DFT results

At the r²SCAN level, LaCu₉Sn₄ (I4/mcm, no. 140) shows a number of electrons in occupied 5d states per La atom of 2.3, a centroid of the occupied La 5d PDOS (E_F = 0) of -2.59 eV, a number of electrons in occupied 4f states per La atom of 0.2, a centroid of the occupied La 4f PDOS (E_F = 0) of -1.87 eV, a number of electrons in occupied 3d states per Cu atom of 9.8 and a centroid of the occupied Cu 3d PDOS (E_F = 0) of -3.49 eV.
According to r2SCAN+rVV10, RbTl3Br8 (C2/m) has a number of electrons in occupied 4p states per Rb atom of 6.0, an occupied Rb 4p band centre relative to the VBM of -9.37 eV, a number of electrons in occupied 6s states per Tl atom of 1.4, an occupied Tl 6s band centre relative to the VBM of -4.67 eV, a number of electrons in occupied 6p states per Tl atom of 1.2 and a number of electrons in occupied 4p states per Br atom of 5.3.
At the r²SCAN level, Na2La(CO3)(PO4) (P21/m) shows a number of electrons in occupied 5d states per La atom of 1.1, an occupied La 5d band centre relative to the VBM of -3.62 eV, a number of electrons in occupied 4f states per La atom of 0.2, an occupied La 4f band centre relative to the VBM of -2.36 eV, a number of electrons in occupied 2p states per C atom of 1.4 and an occupied C 2p band centre relative to the VBM of -5.53 eV.
According to r2SCAN+U, copper oxychloride (P2₁/c, no. 14) has a number of electrons in occupied 3d states per Cu atom of 9.2, an occupied Cu 3d band centre relative to the VBM of -3.39 eV, a number of electrons in occupied 2p states per O atom of 5.1, an occupied O 2p band centre relative to the VBM of -3.89 eV, a number of electrons in occupied 1s states per H atom of 0.3 and an occupied H 1s band centre relative to the VBM of -6.27 eV.